Simulation summary

Formula  Symmetry  Theory  Result
MgRh2  Fd-3m  PBEsol+DMFT  electronic specific heat coefficient C_el/T 9.432 mJ/(mol K²)
Zn3Ga7  C2/m  r²SCAN  distance to the convex hull 124 meV atom⁻¹; cohesive energy per atom 2.30 eV/atom; DOS at the Fermi level 0.33 per eV per atom; band value of the electronic specific heat coefficient 7.8 mJ/(mol K²); density ρ 6.81 g/cm³
Ni5Pt4Ru  P4/mmm, No. 123  r²SCAN  distance to the convex hull 50 meV atom⁻¹; cohesive energy per atom 5.29 eV/atom; DOS at the Fermi level 0.95 per eV per atom; band value of the electronic specific heat coefficient 22.4 mJ/(mol K²); density ρ 15.17 g/cm³; ΔE_f with SOC -0.055 eV/atom
AuBaTe3U  Cmcm, No. 63  r²SCAN+rVV10  distance to the convex hull 23 meV atom⁻¹; cohesive energy per atom 4.46 eV/atom; DOS at the Fermi level 0.04 per eV per atom; band value of the electronic specific heat coefficient 0.60 mJ/(mol K²); density ρ 8.10 g/cm³; ΔE_f with SOC -1.173 eV/atom
LaNiSb  F-43m  r²SCAN  C_V at 50 K 34.2 J/(mol K); C_V at 100 K 59.4 J/(mol K); C_V at 200 K 70.5 J/(mol K); C_V at 298 K 72.9 J/(mol K); C_V at 600 K 74.4 J/(mol K); C_V at 1000 K 74.7 J/(mol K)
Ag2Al4Ga3  C2/m, No. 12  r²SCAN  distance to the convex hull 83 meV atom⁻¹; cohesive energy per atom 3.12 eV/atom; DOS at the Fermi level 0.33 per eV per atom; band value of the electronic specific heat coefficient 6.93 mJ/(mol K²); density ρ 5.91 g/cm³
ZrCoBe  Cmcm  r²SCAN, harmonic  vibrational entropy S_vib at 298 K (r2SCAN) 76.2 J/(mol K); largest vibrational wavenumber at the Brillouin-zone centre (r2SCAN, LO shift omitted) 491 cm^-1; r2SCAN imaginary soft-mode frequency (most negative value, 0 if none) 0 cm^-1; r2SCAN frequency of the lowest optical mode at Γ (negative values denote imaginary frequencies) 151 cm^-1; average phonon frequency ⟨ω⟩ calculated with r2SCAN 249 cm^-1; DFT-r2SCAN zero point energy 46.3 meV atom⁻¹
SbSc2Te  P4/mmm, No. 123  PET-OMAD-S (machine-learned potential)  minimum optical phonon frequency ω_min at the Γ point (imaginary modes negative) 41.51 cm^-1; direction-averaged CLTE at 300 K 9.060 ppm/K; CTE perpendicular to c at 300 K 9.220 ppm/K; linear expansion coefficient α_∥c at 300 K 8.738 ppm/K; macroscopic Grüneisen parameter at 300 K 1.180; Cp (300 K) 96.00 J/(mol K)
In3La2Zn  Cm, No. 8  r²SCAN  distance to the convex hull 13 meV atom⁻¹; cohesive energy per atom 3.38 eV/atom; DOS at the Fermi level 0.34 per eV per atom; band value of the electronic specific heat coefficient 4.80 mJ/(mol K²); density ρ 7.08 g/cm³
B3MoNiW2  Cmcm, No. 63  r²SCAN  distance to the convex hull 8 meV atom⁻¹; cohesive energy per atom 6.87 eV/atom; DOS at the Fermi level 0.29 per eV per atom; band value of the electronic specific heat coefficient 4.83 mJ/(mol K²); density ρ 12.84 g/cm³; ΔE_f with SOC -0.455 eV/atom
Cr2NiIr8  C2/m  r²SCAN  distance to the convex hull 80 meV atom⁻¹; cohesive energy per atom 6.35 eV/atom; DOS at the Fermi level 0.92 per eV per atom; band value of the electronic specific heat coefficient 23.9 mJ/(mol K²); density ρ 18.83 g/cm³; ΔE_f with SOC -0.114 eV/atom
Ti2Se  P63/mmc  PBEsol+DMFT  electronic specific heat coefficient C_el/T 5.217 mJ/(mol K²)